Computed values

Task: estimate the DFT (PBEsol) result for Y2CoPdC in C2/m.
Answer: cell volume V 171.5 Å³, number of atoms in the cell 10 and volume per atom 17.15 Å³

Task: estimate the DFT (r2SCAN) result for BaSrPtI in P21/m.
Answer: unit cell volume (Z = 2) 283.3 Å³ and volume per atom 35.41 Å³

Q: What does DFT (PBEsol) give for La5ThAlGe5 in P21/m?
A: The volume of the unit cell (24 atoms) is 624.7 Å³.

Task: estimate the DFT (PBE) result for Al2PAs in P3m1.
Answer: unit-cell volume 88.65 Å³ and number of atoms in the cell 4

Task: estimate the GAM result for HfTa2CN2 in Immm.
Answer: conventional cell volume 134.4 Å³ and number of formula units Z 2

Task: estimate the DFT (r2SCAN) result for half-Heusler YPdSb in F-43m.
Answer: cell volume V 284.2 Å³ and number of formula units Z 4

Q: What does AM05 give for Rb2KNb3O9 in P3m1?
A: The cell volume V is 200.0 Å³ and the number of formula units Z is 1.

Q: What does r2SCAN+rVV10 give for rutile HfO2 in P42/mnm?
A: The volume of the unit cell (6 atoms) is 74.87 Å³.

Task: estimate the DFT (r2SCAN) result for Ca2Cu3Zn8Al6 in R-3m.
Answer: cell volume V (hexagonal axes, 57 atoms) 899.5 Å³

Q: What does DFT (r2SCAN) give for LiC6 in Cmmm?
A: The unit cell volume is 115.4 Å³, the number of formula units Z is 2 and the volume per atom is 8.240 Å³.

Q: What does DFT (r2SCAN) give for Ag3S2Br2 in C2/m?
A: The conventional cell volume (Z = 2) is 319.5 Å³ and the volume per atom is 22.82 Å³.

Task: estimate the WC result for LaTe in I4/mmm.
Answer: unit cell volume 131.1 Å³ and number of formula units Z 2

Q: What does BKS (force field) give for low cristobalite (SiO2)?
A: The volume of the unit cell (Z = 4) is 158.1 Å³ and the volume per atom is 13.18 Å³.

Q: What does optB88-vdW give for BaAgGa3 in I4mm?
A: The unit-cell volume (10 atoms) is 234.9 Å³.

Q: What does rVV10 give for HfSe2I2 in C2/m?
A: The volume of the unit cell is 651.1 Å³ and the number of atoms in the cell is 20.

Q: What does DFT (PBEsol) give for BeCuGaTe3 in Cc?
A: The volume of the conventional unit cell is 603.5 Å³ and the number of formula units Z is 4.

Task: estimate the r2SCAN+rVV10 result for irarsite (IrAsS) in P213.
Answer: volume of the unit cell (Z = 4) 194.5 Å³

Q: What does DFT (r2SCAN) give for Ag5Al6O12 in P-62m?
A: The unit cell volume is 258.1 Å³ and the number of formula units Z is 1.

Task: estimate the DFT (PBEsol) result for HgIn2PbI2Cl2 in Cm.
Answer: conventional cell volume (Z = 2) 510.9 Å³

Q: What does DFT (PBEsol) give for YGaBr6 in Fm-3m?
A: The volume of the conventional unit cell (Z = 4) is 1172 Å³ and the volume per atom is 36.64 Å³.

Q: What does DFT (PBEsol) give for Sc3Pd7 in C2/m?
A: The unit-cell volume (20 atoms) is 313.7 Å³.

Task: estimate the DFT (r2SCAN) result for CaZrO3 in P4/mbm.
Answer: conventional cell volume 132.4 Å³ and number of atoms in the cell 10

Q: What does DFT (r2SCAN) give for HfZrPt2Cu2In2 in P-4m2?
A: The volume of the unit cell is 136.8 Å³ and the number of formula units Z is 1.

Task: estimate the DFT (PBEsol) result for GaAl7As8 in Pmm2.
Answer: cell volume (16 atoms) 366.4 Å³